Simulation summary

compound, space group, functional, result
C10H6Cl2N2O4, "P-1, #2", r2SCAN+D3(BJ), unit-cell volume 275.9 Å³; number of formula units Z 1; volume per atom 11.50 Å³
Sr2Ni3RhSb4, P-4m2, r2SCAN, unit-cell volume 210.2 Å³; number of atoms in the cell 10; volume per atom 21.02 Å³
WO3, "Im-3, #204", r2SCAN, unit-cell volume 417.5 Å³; number of atoms in the cell 32; volume per atom 13.05 Å³
Hf2BiNaO6, "P4mm, #99", r2SCAN, unit-cell volume (Z = 1) 138.7 Å³; volume per atom 13.87 Å³
Mg4STe3, "Amm2, #38", LDA+SOC, unit-cell volume 470.0 Å³; number of formula units Z 2; volume per atom 29.37 Å³
Ba2PbCeO6, R-3, r2SCAN, "unit-cell volume (hexagonal axes, Z = 3) 493.5 Å³; volume per atom 16.45 Å³"
Zr2Gd2O7, "Fd-3m, #227", r2SCAN, unit-cell volume 1182 Å³; number of formula units Z 8
Ag2Ba2AsSb, "P-6m2, #187", PBEsol, unit-cell volume 171.4 Å³; number of formula units Z 1; volume per atom 28.57 Å³
Sn2Cu, "Fm-3m, #225", SOGGA, unit-cell volume 256.3 Å³; number of atoms in the cell 12; volume per atom 21.36 Å³
FeTbO3, "Pnma, #62", r2SCAN, unit-cell volume 225.2 Å³; number of formula units Z 4
Mn3Br8, "C2/m, #12", r2SCAN+rVV10, unit-cell volume 594.4 Å³; number of formula units Z 2; volume per atom 27.02 Å³
BaO, "R3m, #160", r2SCAN, unit-cell volume (hexagonal axes) 763.2 Å³; number of formula units Z 18